Calculated properties

SrCuIn3 intermetallic in I4mm, No. 107, (100) surface, 9.0 Å thick film; optPBE-vdW; electron work function: 3.74 eV
Ti5S4 in I4/m, (120) surface; r²SCAN; electron work function: 3.42 eV
SrMgZn intermetallic in P4/nmm, No. 129, (100) surface, 9.0 Å thick film; HSE03; electron work function: 2.85 eV
Tb6Ni2Hg in Immm, (011) surface, no spin; r²SCAN; electron work function: 3.03 eV
HfIn intermetallic in R-3m, No. 166, (02-21) surface; r²SCAN; electron work function: 4.02 eV
Ba3AlO5 (barium aluminum oxide) in I4/mcm, No. 140, (110) surface, top layer a half-occupied layer of O, then Ba2Al2O4; r²SCAN; electron work function: 4.66 eV
ZnTa3S6 (zinc tantalum sulfide) in P6_322, No. 182, (0001) surface; r²SCAN; electron work function: 4.56 eV
epsilon-Ti2N in P42/mnm, (111) surface; r²SCAN; electron work function: 4.17 eV
Hg2Cd intermetallic in Pnnm, No. 58, (101) surface; r²SCAN; electron work function: 3.98 eV
FePd3Cu intermetallic in Cmcm, No. 63, (001) surface, 3.9 Å thick film; HSE; electron work function: 4.74 eV
MgV2Ir3 in P4/mmm, (101) surface, 8.2 Å film; r²SCAN; electron work function: 4.30 eV
Zr4CuO2 (zirconium copper oxide) in Cmcm, No. 63, (130) surface; r²SCAN; electron work function: 3.37 eV
As1 Sb1 Sn1 Zn1 in R3m, No. 160, (0001) surface, top layer Sb, then Sn; r2SCAN+rVV10; electron work function: 4.90 eV
Sc5PdGa4 intermetallic in P4/mmm, No. 123, (101) surface, 13.0 Å thick film; HSE; electron work function: 3.56 eV
L21 Ni2TiSn, (110) surface, top layer Ni2TiSn, then Ni2TiSn; r²SCAN; electron work function: 4.43 eV
TiNb4In intermetallic in Cmmm, No. 65, (110) surface, top layer Nb, then Nb and Ti; r²SCAN; electron work function: 3.89 eV
Fe4Al3 in I4/mmm, (001) surface, 9.8 Å film; r²SCAN; electron work function: 3.80 eV
Zr6CO2 in P-31m, (10-10) surface, 4.9 Å film; GGA-PBEsol; electron work function: 3.21 eV
hexagonal PdTe, (20-21) surface; r²SCAN; electron work function: 4.90 eV
MnFeGa intermetallic in P6_3/mmc, No. 194, (21-30) surface; r²SCAN; electron work function: 4.46 eV
Ti4Co3Pd intermetallic in R-3m, No. 166, (11-20) surface, 6.3 Å thick film; r²SCAN (remark: doubtful); electron work function: 4.08 eV
BaAuSn3 intermetallic in I4mm, No. 107, (101) surface, top layer Sn, then Au; r²SCAN; electron work function: 4.35 eV
Sr2NbO4 (strontium niobium oxide) in I4/mmm, No. 139, (101) surface; r²SCAN; electron work function: 2.52 eV
Li4(O2)3 in Cc, (110) surface, ending in LiO over O, O and Li; r²SCAN; electron work function: 5.10 eV